| Crystal | Symmetry | Theory | Result |
|---|---|---|---|
| SrRhTeO$_6$ | #163 | r2SCAN meta-GGA | electron density-of-states effective mass 3.1 mₑ; CB effective density of states at 300 K 1.4e+20 cm⁻³; energy separation to the next conduction band of the same spin 0.00 eV; energy separation to the opposite-spin conduction band minimum 2.08 eV; effective hole mass 5.0 mₑ; m*$_{DOS}$,h 3.3 mₑ |
| Sc2V2O7 | C2/m | r2SCAN+U | electron density-of-states effective mass 2.1 mₑ; CB effective density of states at 300 K 7.5e+19 cm⁻³; energy separation to the next conduction band of the same spin 0.19 eV; energy separation to the opposite-spin conduction band minimum 1.23 eV; effective hole mass 2.9 mₑ; m*$_{DOS}$,h 2.8 mₑ |
| Tl$_2$CdSe$_4$ | #82 | r2SCAN+rVV10 | electron density-of-states effective mass 0.079 mₑ; CB effective density of states at 300 K 5.6e+17 cm⁻³; CB1–CB2 separation 1.36 eV; effective hole mass 0.60 mₑ; m*$_{DOS}$,h 1.3 mₑ; valence band effective density of states N$_v$ at 300 K 3.7e+19 cm⁻³ |
| RbO$_3$ | #4 | r2SCAN meta-GGA | electron density-of-states effective mass 12 mₑ; CB effective density of states at 300 K 1e+21 cm⁻³; energy separation to the next conduction band of the same spin 3.65 eV; effective hole mass 13 mₑ; m*$_{DOS}$,h 12 mₑ; valence band effective density of states N$_v$ at 300 K 1.1e+21 cm⁻³ |
| CuZrF$_6$·4H$_2$O | #14 | r2SCAN+rVV10 | electron density-of-states effective mass 24 mₑ; CB effective density of states at 300 K 3e+21 cm⁻³; energy separation to the next conduction band of the same spin 0.00 eV; energy separation to the opposite-spin conduction band minimum 2.80 eV; effective hole mass 5.2 mₑ; m*$_{DOS}$,h 9.4 mₑ |
| LaGdO$_2$Br$_2$ | #99 | r2SCAN+rVV10 | electron density-of-states effective mass 17 mₑ; CB effective density of states at 300 K 1.8e+21 cm⁻³; energy separation to the next conduction band of the same spin 0.00 eV; effective hole mass 1.8 mₑ; m*$_{DOS}$,h 5.3 mₑ; valence band effective density of states N$_v$ at 300 K 3.1e+20 cm⁻³ |
| TlIn$_2$Br$_2$Cl | #139 | r2SCAN+rVV10 | electron density-of-states effective mass 0.79 mₑ; CB effective density of states at 300 K 1.8e+19 cm⁻³; CB1–CB2 separation 0.37 eV; effective hole mass 0.35 mₑ; m*$_{DOS}$,h 0.90 mₑ; valence band effective density of states N$_v$ at 300 K 2.1e+19 cm⁻³ |
| Cs$_2$RbRuCl$_6$ | #225 | r2SCAN+rVV10 | electron density-of-states effective mass 3.5 mₑ; CB effective density of states at 300 K 1.7e+20 cm⁻³; energy separation to the next conduction band of the same spin 1.61 eV; energy separation to the opposite-spin conduction band minimum 1.26 eV; effective hole mass 7.4 mₑ; m*$_{DOS}$,h 6.3 mₑ |
| MgZr$_4$(PO$_4$)$_6$ | #7 | r2SCAN meta-GGA | electron density-of-states effective mass 19 mₑ; CB effective density of states at 300 K 2.1e+21 cm⁻³; CB1–CB2 separation 0.00 eV; effective hole mass 27 mₑ; m*$_{DOS}$,h 18 mₑ; valence band effective density of states N$_v$ at 300 K 1.9e+21 cm⁻³ |
| Rb$_2$NaVCl$_6$ | #225 | r2SCAN+U+rVV10 | electron density-of-states effective mass 3.3 mₑ; CB effective density of states at 300 K 1.5e+20 cm⁻³; energy separation to the next conduction band of the same spin 1.50 eV; energy separation to the opposite-spin conduction band minimum 1.18 eV; effective hole mass 4.7 mₑ; m*$_{DOS}$,h 5.0 mₑ |
| NaV$_3$O$_7$ | #5 | r2SCAN+U | electron density-of-states effective mass 2.5 mₑ; CB effective density of states at 300 K 9.6e+19 cm⁻³; energy separation to the next conduction band of the same spin 0.49 eV; energy separation to the opposite-spin conduction band minimum 0.53 eV; effective hole mass 2.9 mₑ; m*$_{DOS}$,h 3.7 mₑ |
| Tl$_2$Cu$_2$ZrS$_4$ | #12 | r2SCAN meta-GGA | electron density-of-states effective mass 0.72 mₑ; CB effective density of states at 300 K 1.5e+19 cm⁻³; CB1–CB2 separation 0.93 eV; effective hole mass 1.1 mₑ; m*$_{DOS}$,h 2.3 mₑ; valence band effective density of states N$_v$ at 300 K 8.7e+19 cm⁻³ |